{"formula": "TiPt2Al2", "sg": "Pmmn, orthorhombic", "xc": "r2SCAN", "field gradient Vzz (Ti) [×10²¹ V/m²]": -2.44, "field gradient's asymmetry (Ti)": 0.42, "quadrupole coupling size (Ti) [MHz]": 14.6, "highest NQR line (Ti) [MHz]": 3.07}